Within r2SCAN+D3(BJ), C2H12F6N6Ti (space group #12) is found to have a unit cell volume of 510.0 Å³ and a number of atoms in the cell of 54.

TlTaF8 (space group P-1) was studied in r2SCAN+rVV10, where its unit-cell volume (Z = 2) equals 281.6 Å³ and its volume per atom equals 14.08 Å³.

PbCd3Se2Te2 (space group #8) was studied in GGA-PBEsol, where its volume of the unit cell (16 atoms) equals 415.2 Å³.

Within MACE-MPA-0 (machine-learned potential), Ir2Ni (space group #164) is found to have a volume of the unit cell of 40.47 Å³, a number of formula units Z of 1 and a volume per atom of 13.49 Å³.

SnNbS2 (space group #166) was studied in GGA-PBE, where its volume of the unit cell (hexagonal axes) equals 258.6 Å³, its number of atoms in the cell equals 12 and its volume per atom equals 21.55 Å³.

Within r²SCAN, Sc3SeS3 (space group #214) is found to have a unit-cell volume of 1184 Å³ and a number of atoms in the cell of 56.

Mn3Au5 (space group #123) was studied in r²SCAN, where its conventional cell volume (Z = 1) equals 133.7 Å³.

Within MACE-MPA-0 (machine-learned potential), Mn2Ge (space group #189) (remark: doubtful: it relaxed to a cell whose proportions differ from the given one's by over 8%) is found to have a cell volume V of 122.3 Å³ and a number of atoms in the cell of 9.

Within r²SCAN, K2SrIr (space group #164) is found to have a cell volume V of 404.5 Å³ and a number of atoms in the cell of 8.

Ag3Cu3Sn2 (space group Pm) was studied in revPBE, where its unit cell volume (8 atoms) equals 141.6 Å³.

TaAgPtNi (space group #119) was studied in GGA-PBEsol, where its volume of the unit cell equals 116.8 Å³ and its number of formula units Z equals 2.

HfW2VSi4 (space group #6) was studied in r²SCAN, where its unit cell volume equals 234.3 Å³ and its number of atoms in the cell equals 16.

CaAgP3O9 (space group #2) was studied in r²SCAN, where its unit cell volume equals 355.9 Å³ and its number of formula units Z equals 2.

Within PET-OMAD-S (machine-learned potential), orthorhombic PtSi (space group Pnma) is found to have a unit cell volume (8 atoms) of 118.9 Å³ and a volume per atom of 14.87 Å³.

Ge2SeTe (space group #25) was studied in WC, where its unit cell volume equals 96.84 Å³ and its number of formula units Z equals 1.

Within GGA-PBE, ScAuGa (space group P63mc) is found to have a conventional cell volume (6 atoms) of 111.8 Å³ and a volume per atom of 18.64 Å³.

barium metaniobate (space group #12) was studied in GGA-PBEsol, where its volume of the unit cell equals 278.2 Å³ and its number of formula units Z equals 2.

Within r2SCAN+rVV10, Bi2PdHfSe6 (space group #2) is found to have a unit cell volume of 2178 Å³, a number of atoms in the cell of 80 and a volume per atom of 27.22 Å³.

InSnBi (space group F-43m) was studied in r²SCAN, where its conventional cell volume (12 atoms) equals 404.8 Å³.

Within HSE, LiGaBO3 (space group #2) is found to have a cell volume of 140.0 Å³ and a number of formula units Z of 2.

AgCuAu2 (space group Pmm2) was studied in r²SCAN, where its unit cell volume (4 atoms) equals 64.40 Å³.

PbO (space group Aem2) was studied in r2SCAN+rVV10, where its unit cell volume equals 1377 Å³ and its number of formula units Z equals 36.

Within r2SCAN+rVV10, CsMgAsCl6 (space group #149) is found to have a volume of the unit cell (Z = 1) of 281.1 Å³.

ZnSe (space group I4/m) was studied in GGA-PBEsol, where its volume of the conventional unit cell (Z = 8) equals 426.4 Å³.

RhCu6Pt (space group #187) was studied in r²SCAN, where its cell volume V (Z = 1) equals 98.59 Å³.

Within HSE, Cu2CdGeTe2Se2 (space group C2) is found to have a unit cell volume of 416.6 Å³, a number of atoms in the cell of 16 and a volume per atom of 26.04 Å³.

Within GGA-PBE, Si2CGe (space group #160) is found to have a conventional cell volume (hexagonal axes, 12 atoms) of 184.3 Å³.

NbSiAs (space group P4/nmm) was studied in r²SCAN, where its unit cell volume (6 atoms) equals 97.20 Å³.

Within r²SCAN, Ba3AgAu2 (space group #65) is found to have a conventional cell volume (12 atoms) of 387.2 Å³.

CoWMo6 (space group #12) was studied in PET-OMat-S (machine-learned potential) (remark: not the ground state), where its volume of the conventional unit cell equals 244.8 Å³ and its number of formula units Z equals 2.

Tm3S4 (space group #12) was studied in r2SCAN+rVV10, where its unit cell volume (14 atoms) equals 316.4 Å³.

Within GGA-PBEsol, YBrClI (space group #2) is found to have a volume of the unit cell (16 atoms) of 485.6 Å³.